1. Cu2GaAlSe4 in I-42m, antisite Ga on the Cu sublattice: r²SCAN with HSE06 band edges (remark: further charges may be stable) (0/+2) level relative to the valence band maximum 1.04 eV, (0/+2) level's depth below the conduction band minimum 0.33 eV
2. baryte (barium sulfate), Cl atom occupying an O lattice site, 4c (0.19, 0.25, 0.55): DFT-HSE06 (-1/+1) level relative to the valence band maximum 3.49 eV, (-1/+1) level's depth below the conduction band minimum 4.63 eV
3. GeTa2O6 in Cc, missing O atom, position 4a, x/a = 0.42, y/b = 0.42, z/c = 0.08: DD-RSH-CAM (remark: further charges may be stable) (0/+2) level relative to the valence band maximum 2.72 eV, (0/+2) level's depth below the conduction band minimum 1.13 eV
4. CaCuN in P4_2/mmc, antisite Cu on the Ca sublattice: DD-RSH-CAM (-1/0) level relative to the valence band maximum 0.90 eV, (-1/0) level's depth below the conduction band minimum 0.99 eV
5. β-yttrium fluoride, O atom occupying a F lattice site, 4c (0.48, 0.25, 0.91): DD-RSH-CAM (0/+1) level relative to the valence band maximum 4.58 eV, (0/+1) level's depth below the conduction band minimum 8.98 eV, (-1/0) level relative to the valence band maximum 7.01 eV, (-1/0) level's depth below the conduction band minimum 6.55 eV
6. Ga3AlSb4 in P-43m, antisite Sb on the Al sublattice: r²SCAN+rVV10 with HSE06 band edges (+1/+2) level relative to the valence band maximum 0.41 eV, (+1/+2) level's depth below the conduction band minimum 0.65 eV, (0/+1) level relative to the valence band maximum 0.75 eV, (0/+1) level's depth below the conduction band minimum 0.31 eV
7. LSO (LSO), native Lu interstitial: DFT-HSE06 (+2/+3) level relative to the valence band maximum 4.73 eV, (+2/+3) level's depth below the conduction band minimum 1.53 eV, (+1/+2) level relative to the valence band maximum 5.30 eV, (+1/+2) level's depth below the conduction band minimum 0.95 eV, (0/+1) level relative to the valence band maximum 5.66 eV, (0/+1) level's depth below the conduction band minimum 0.59 eV
8. zinc-blende InAs in F-43m, interstitial Mg: r²SCAN+rVV10 with HSE06 band edges (remark: further charges may be stable) (+1/+2) level relative to the valence band maximum 0.41 eV, (+1/+2) level's depth below the conduction band minimum 0.01 eV, (0/+1) level relative to the valence band maximum 0.42 eV, (0/+1) level's depth below the conduction band minimum 0.00 eV
9. brookite TiO2 in Pbca, F on O's site, site 8c at 0.18 0.51 0.35: DD-RSH-CAM (remark: further charges may be stable) (0/+1) level relative to the valence band maximum 3.93 eV
10. Hf2ON2 in P1, Al on Hf's site, site 1a at 0.3 0.04 0.75: DFT-HSE06 (remark: further charges may be stable) (-1/0) level relative to the valence band maximum 0.44 eV, (-1/0) level's depth below the conduction band minimum 2.72 eV
11. Mg2Al4Si5O18 in Cccm, B on Si's site, site 4a at 0 0 0.25: r²SCAN with HSE06 band edges (remark: further charges may be stable) (-1/0) level relative to the valence band maximum 2.82 eV, (-1/0) level's depth below the conduction band minimum 3.91 eV
12. Cd2SnGeP4 in I-4, missing Cd atom, 2c (0, 0.5, 0.25): DFT-HSE06 (remark: further charges may be stable) (+1/+2) level relative to the valence band maximum 0.47 eV, (+1/+2) level's depth below the conduction band minimum 0.93 eV, (-2/+1) level relative to the valence band maximum 0.48 eV, (-2/+1) level's depth below the conduction band minimum 0.92 eV
13. pyrochlore indium germanate, interstitial H: DD-RSH-CAM (0/+1) level relative to the valence band maximum 4.15 eV, (0/+1) level's depth below the conduction band minimum 0.00 eV
14. MgCdGe2As4 in I-4, Li atom occupying a Cd lattice site: r²SCAN+rVV10 with HSE06 band edges (-1/0) level relative to the valence band maximum 0.02 eV, (-1/0) level's depth below the conduction band minimum 1.09 eV
15. BaAl2Te4 in P4/nbm, antisite Te on the Al sublattice, Wyckoff 2d, x = 0.75, y = 0.25, z = 0.5: r²SCAN+rVV10 with HSE06 band edges (+1/+2) level relative to the valence band maximum 0.06 eV, (+1/+2) level's depth below the conduction band minimum 2.19 eV, (0/+1) level relative to the valence band maximum 1.13 eV, (0/+1) level's depth below the conduction band minimum 1.12 eV, (-1/0) level relative to the valence band maximum 1.57 eV, (-1/0) level's depth below the conduction band minimum 0.68 eV
16. monoclinic HfO2 in P21/c, Ba on Hf's site next to Sr on Hf's site: DFT-r2SCAN (remark: the host may rearrange around Ba_Hf–Sr_Hf(0)) (-2/0) level relative to the valence band maximum 0.85 eV